Calculated properties

Within r2SCAN, SmPd5Zn2 (I4/mmm) is found to have an intrinsic resistivity at 300 K of 16.1 μΩ·cm.
Within r2SCAN, TaNi2Si2 (I4/mmm) is found to have an intrinsic resistivity at 300 K of 25.5 μΩ·cm.
Sc3TiSn2N2 (P3m1) was studied in PBEsol, where its intrinsic resistivity at 300 K equals 17.1 μΩ·cm.
Nb2AuSn (I4/mmm) was studied in r2SCAN, where its intrinsic resistivity at 300 K equals 13.0 μΩ·cm.
Within r2SCAN, V5RhSi2 (P-4m2, #115) is found to have an intrinsic resistivity at 300 K of 43.3 μΩ·cm.
ScIr3B (Pm-3m, #221) was studied in r2SCAN, where its intrinsic resistivity at 300 K equals 28.0 μΩ·cm.
Within r2SCAN, LaFeCoC2 (I-4m2) is found to have an intrinsic resistivity at 300 K of 19.0 μΩ·cm.
Ti3AuN2 (P63/mmc, #194) was studied in PBEsol, where its intrinsic resistivity at 300 K equals 39.3 μΩ·cm.